Co4 Sc5 Zr1 (No. 123) was studied in r2SCAN, where its shear modulus μ equals 53 GPa. BaPt4Al6 (P-6m2) was studied in r2SCAN, where its shear modulus μ equals 56.9 GPa, its E equals 150 GPa, its Poisson's ratio equals 0.31, its crystal density equals 9.28 g cm⁻³, its incompressibility K equals 134 GPa and its universal anisotropy factor AU equals 0.02. Cu2 O7 V2 (No. 43) was studied in r2SCAN, where its shear modulus μ equals 30 GPa and its E equals 81 GPa. MgAg6Al (P4/mmm) was studied in r2SCAN, where its shear modulus μ equals 28 GPa and its E equals 77 GPa. Within r2SCAN+rVV10, Ca1 Te5 Y4 (No. 87) is found to have a shear modulus μ of 29.0 GPa, an E of 75.5 GPa, a Poisson's ratio of 0.30, a crystal density of 5.86 g cm⁻³, an incompressibility K of 63.0 GPa and a universal anisotropy factor AU of 3.8. Er2 Ni2 Sn1 (No. 127) was studied in r2SCAN, where its shear modulus μ equals 39.9 GPa, its E equals 105 GPa, its Poisson's ratio equals 0.32, its crystal density equals 9.98 g cm⁻³, its incompressibility K equals 98.0 GPa and its universal anisotropy factor AU equals 0.41. Within r2SCAN+rVV10, C18H19N (No. 5) is found to have a shear modulus μ of 4.6 GPa, an E of 12.0 GPa, a Poisson's ratio of 0.31, a crystal density of 1.25 g cm⁻³, an incompressibility K of 10.3 GPa and a universal anisotropy factor AU of 2.8. Pd2 Si2 Y1 (No. 139) was studied in r2SCAN, where its shear modulus μ equals 59.5 GPa, its E equals 157 GPa, its Poisson's ratio equals 0.32, its crystal density equals 7.00 g cm⁻³, its incompressibility K equals 140 GPa and its universal anisotropy factor AU equals 0.29. Within r2SCAN, As1 N1 Ti3 (No. 63) is found to have a shear modulus μ of 104 GPa, an E of 263 GPa, a Poisson's ratio of 0.26, a crystal density of 5.83 g cm⁻³, an incompressibility K of 182 GPa and a universal anisotropy factor AU of 0.49. Measurements on Li2 Si1 (C2/m) find a density of 1.364 g/cm³. Measurements on Li2 Si1 (phase not stated) find a Young's modulus of 68 GPa (approximate, read from a plot, nanoindentation). Li2 Si1 (No. 166) was studied in r2SCAN, where its shear modulus μ equals 27.1 GPa, its E equals 64.1 GPa, its Poisson's ratio equals 0.18, its crystal density equals 1.38 g cm⁻³, its incompressibility K equals 33.7 GPa and its universal anisotropy factor AU equals 0.41. Within r2SCAN+rVV10, Au2 Lu3 Pd7 (No. 123) is found to have a shear modulus μ of 75 GPa and an E of 193 GPa. Rh1 Sc1 Zn11 (No. 12) was studied in r2SCAN, where its shear modulus μ equals 48.6 GPa, its E equals 126 GPa, its Poisson's ratio equals 0.30, its crystal density equals 7.50 g cm⁻³, its incompressibility K equals 106 GPa and its universal anisotropy factor AU equals 0.48.